PBEsol+DMFT gives BaZrPd2Sb2 (space group P-3m1) (+3% biaxial strain in the (0001) plane) a maximum PM-phase persistent d-shell moment of 0.000 Bohr magnetons, a maximum equal-time d-shell moment of 0.685 Bohr magnetons and a quasiparticle mass enhancement of 1.007.
PBEsol+DMFT gives CrGa intermetallic (space group Pm-3m) (-1.6% uniaxial strain along [111]) a maximum PM-phase persistent d-shell moment of 2.802 Bohr magnetons and a maximum equal-time d-shell moment of 3.241 Bohr magnetons.
PBEsol+DMFT gives Pb2FeBiO6 (lead iron bismuth oxide) (space group Fm-3m) a maximum PM-phase persistent d-shell moment of 4.515 Bohr magnetons and a maximum equal-time d-shell moment of 4.568 Bohr magnetons.
PBEsol+DMFT predicts that MnFe3Co2Pd2 intermetallic (space group Amm2) (at 15 GPa) has a maximum PM-phase persistent d-shell moment of 2.301 Bohr magnetons and a maximum equal-time d-shell moment of 2.901 Bohr magnetons.